Calculated properties

Task: estimate the r2SCAN+D3(BJ) result for CdNaP (F-43m).
Answer: unit cell volume 253.7 Å³ and number of atoms in the cell 12

Task: estimate the r2SCAN+U result for F6RuTi (R-3).
Answer: unit cell volume (hexagonal axes) 312.2 Å³, number of formula units Z 3 and volume per atom 13.01 Å³

Task: estimate the r2SCAN result for GeK2Si (C2/c).
Answer: unit cell volume 1022 Å³ and number of formula units Z 8

Q: What does PBE give for F12LiNaP2 (R-3m)?
A: The unit cell volume (hexagonal axes) is 669.6 Å³ and the number of formula units Z is 3.